DFT results

Ba1 Cu1 La1 O5 Tl1 (P4mm) / r2SCAN / crystallographic density D_x 7.78 g/cm3 / decomposition energy ΔE_d (compound minus competing phases) 2 meV atom⁻¹ / cohesive energy (E_coh) 5.01 eV/atom
Ag1 Cs2 F6 (I4/mmm) / r2SCAN / crystallographic density D_x 4.36 g/cm3 / decomposition energy ΔE_d (compound minus competing phases) -36 meV atom⁻¹ / cohesive energy (E_coh) 3.09 eV/atom
As2 Hf1 Mn1 (P-3m1) / r2SCAN / crystallographic density D_x 8.33 g/cm3 / decomposition energy ΔE_d (compound minus competing phases) -35 meV atom⁻¹ / cohesive energy (E_coh) 4.67 eV/atom / electronic DOS g(E_F) 0.34 per eV per atom
fcc ruthenium / r2SCAN / crystallographic density D_x 12.38 g/cm3 / avg. NN distance r_NN 2.676 Å / a 3.785 Å / average distance from the Ru site to its 12 nearest neighbors 2.676 Å [measured: Ru (P63/mmc): density 12370 kg/m³ (293 K)]
KCuTe (P4/nmm) / r2SCAN / crystallographic density D_x 4.69 g/cm3 / decomposition energy ΔE_d (compound minus competing phases) 80 meV atom⁻¹ / cohesive energy (E_coh) 2.96 eV/atom
ThTi2O6 (C2/m) / r²SCAN+rVV10 / crystallographic density D_x 6.12 g/cm3 / decomposition energy ΔE_d (compound minus competing phases) 10 meV atom⁻¹ / cohesive energy (E_coh) 7.37 eV/atom [measured: density 6.13 g/cm³ (synthetic, calcined hydroxides, X-ray diffraction)]
K2PtCl6-type rubidium hexachlorotellurate / vdW-DF-cx / crystallographic density D_x 3.16 g/cm3 / decomposition energy ΔE_d (compound minus competing phases) -87 meV atom⁻¹ [measured: density 3.16 g/cm³ (K2PtCl6 type, 298 K, under carbon tetrachloride, pycnometry)]
K2 Ni3 Se4 (Fddd) / PBE / crystallographic density D_x 4.33 g/cm3 / decomposition energy ΔE_d (compound minus competing phases) -48 meV atom⁻¹ / cohesive energy (E_coh) 3.58 eV/atom